Computed values

beta-LiAl in Fd-3m, No. 227, under uniaxial strain of +3% in the [111] direction by PW91 → V/N 17 A^3/atom
Ag2PbS2 in P-3m1 by DFT-HSE06 → calculated minimum direct energy gap 1.13 eV, calculated density 7.21 g/cm3